DFT results

[HSE06] Cu₂ReBr₆ (space group P3̄, trigonal): calculated least direct gap = 2.01 eV, calculated band gap with spin-orbit coupling = 1.81 eV